DFT results

1. TiTeS [P3m1]: r²SCAN+rVV10 unit cell volume (3 atoms) 70.26 Å³
2. Zn2PdLaCa [Imm2]: SevenNet-l3i5 (machine-learned potential) conventional cell volume (Z = 2) 230.5 Å³, volume per atom 23.05 Å³
3. TiSiO4 [Cmmm]: r2SCAN volume of the conventional unit cell 109.1 Å³, number of formula units Z 2
4. Ni3Ru [Pmmn]: PET-OMat-S (machine-learned potential) volume of the unit cell (Z = 2) 92.94 Å³